Computed values

* monoclinic Be$_7$Os$_2$LiSi$_2$ in Cm: DFT (r2SCAN) cell volume V (Z = 2) 229.0 Å³
* monoclinic HgAg$_2$GeSeS$_3$ in Cm: DFT (r2SCAN) volume of the conventional unit cell (16 atoms) 382.1 Å³
* monoclinic RbFeSe$_2$O$_8$ in C2/m: DFT (r2SCAN) volume of the unit cell 413.5 Å³, number of formula units Z 2
* Pd8Sb3 in R-3c: DFT (r2SCAN) volume of the conventional unit cell (hexagonal axes) 2208 Å³, number of formula units Z 12
* tetragonal AlInZr$_2$ in P4/mmm: DFT (r2SCAN) unit cell volume 82.29 Å³, number of atoms in the cell 4
* PdNi2Al3 in P4/mmm: DFT (PBEsol) unit cell volume (Z = 1) 75.13 Å³
* FeCoB in Ima2: DFT (PBEsol) unit cell volume (12 atoms) 102.5 Å³, volume per atom 8.546 Å³
* full-Heusler MnRu$_2$Si: DFT (r2SCAN) unit cell volume (16 atoms) 203.5 Å³, volume per atom 12.72 Å³
* trigonal Re$_3$TaS$_4$Se$_4$ in P3m1: r2SCAN+D3(BJ) (remark: doubtful) cell volume 235.4 Å³, number of atoms in the cell 12, volume per atom 19.62 Å³
* tetragonal Gd$_2$AsO$_2$ in I4/mmm: MACE-MPA-0 (machine-learned potential) volume of the unit cell 189.4 Å³, number of formula units Z 2
* Co5SiB2 in I4/mcm: DFT (r2SCAN) volume of the conventional unit cell (Z = 4) 295.7 Å³
* monoclinic C$_2$H$_3$CuClN in P2$_1$/m: rev-vdW-DF2 unit cell volume 201.7 Å³, number of formula units Z 2